{"compound": "Ru2CoNi", "space_group": "P-6m2, #187", "method": "PBEsol", "remark": "another spin order may be lower", "net moment per formula unit [μB]": 0.81}
{"compound": "Mn5Sn", "space_group": "Cmmm, #65", "method": "PBEsol", "remark": "other calculations of this phase find no net moment", "total spin moment [μB/formula unit]": 3.06}